crystal; space group; system; functional; result
MoIr3 intermetallic; P63/mmc, No. 194; +1.2% (11-20) biaxial strain; DFT-PBEsol; lowest zone-center optical phonon frequency (negative if imaginary) 101.8 cm^-1
V3MoCr2 intermetallic; P4/mmm, No. 123; -; DFT (r2SCAN); N(EF) 0.84 per eV per atom
AcCoO3; R-3c; -; DFT (r2SCAN); "mass density 9.31 g cm⁻³; crystal binding energy relative to isolated atoms 5.89 eV atom⁻¹"
H2InCl5; P1; -; HSE06+D3; volume per atom 26.8 Å^3/atom
thallium mercury tin telluride Tl2HgSnTe4; I-42m, No. 121; -; hybrid DFT (HSE06); calculated band gap Eg 0.46 eV
YZrIn; I4mm; -; DFT-PBEsol; volume per atom 24.6 Å^3/atom
zinc beryllium telluride Zn3BeTe4; P-43m, No. 215; -; Boltzmann equation in r2SCAN+rVV10; "fraction of the phonon thermal conductivity carried by interband tunneling at 300 K (r2SCAN BTE) 0.91 %; highest-to-lowest directional ratio of lattice thermal conductivity κl at 300 K obtained by solving the BTE with r2SCAN force constants 1.00; lowest directional κL at 300 K (r2SCAN, phonon BTE) 16.45 W/mK; mean relative phonon linewidth at 300 K (BTE, r2SCAN) 0.67 %; r2SCAN BTE lattice thermal conductivity at 300 K, averaged over x, y and z 16.45 W/mK; average lattice thermal conductivity at 300 K for a grain size of 20 nm (r2SCAN+rVV10) 2.83 W/mK"
wadeite-type K2HfSi3O9; -; -; r2SCAN shifted to the HSE06 gap; "refractive index for 589 nm light polarised normal to the c axis 1.63; c-axis refractive index at 589 nm 1.65"